ZrSi₂O₆ in C2/c, No. 15, holes in the valence band
functional: HSE06 with spin–orbit coupling
Seebeck coefficient α for a doping density of 1e+18/cm³ at 600 K: 799 uV/K
Seebeck coefficient α for a doping density of 1e+19/cm³ at 600 K: 601 uV/K
Seebeck coefficient α for a doping density of 1e+20/cm³ at 600 K: 403 uV/K
Seebeck coefficient α for a doping density of 1e+21/cm³ at 600 K: 208 uV/K

Ba2Mg2As2O in C2/m, holes
functional: HSE06 with spin–orbit coupling
Seebeck coefficient α for a doping density of 1e+18/cm³ at 600 K: 684 uV/K
Seebeck coefficient α for a doping density of 1e+19/cm³ at 600 K: 486 uV/K
Seebeck coefficient α for a doping density of 1e+20/cm³ at 600 K: 290 uV/K
Seebeck coefficient α for a doping density of 1e+21/cm³ at 600 K: 111 uV/K

CaTiN₂ in Pmmn, No. 59, conduction-band electrons
functional: HSE06 with spin–orbit coupling
Seebeck coefficient α for a doping density of 1e+18/cm³ at 600 K: -539 uV/K
Seebeck coefficient α for a doping density of 1e+19/cm³ at 600 K: -340 uV/K
Seebeck coefficient α for a doping density of 1e+20/cm³ at 600 K: -145 uV/K

Ba₂TaN₃ in C2/c, No. 15, conduction-band electrons
functional: r²SCAN with spin–orbit coupling
Seebeck coefficient α for a doping density of 1e+18/cm³ at 600 K: -605 uV/K
Seebeck coefficient α for a doping density of 1e+19/cm³ at 600 K: -407 uV/K
Seebeck coefficient α for a doping density of 1e+20/cm³ at 600 K: -216 uV/K
Seebeck coefficient α for a doping density of 1e+21/cm³ at 600 K: -81 uV/K